Simulation summary

Formula & Symmetry & Method & Result \\
\hline
Hf15TiO32 & R3m & DFT (r2SCAN) & unit-cell volume (hexagonal axes) 1571 Å³; number of formula units Z 3 \\
Sc7In3N2 & Cmmm & DFT (r2SCAN) & unit-cell volume 446.2 Å³; number of atoms in the cell 24; volume per atom 18.59 Å³ \\
Cd3HgSeS3 & Ima2 & Stillinger-Weber (force field) & unit-cell volume (32 atoms) 819.3 Å³; volume per atom 25.60 Å³ \\
Ni5GeSi & P4/mmm & hybrid DFT (HSE06) & unit-cell volume 79.86 Å³; number of formula units Z 1; volume per atom 11.41 Å³ \\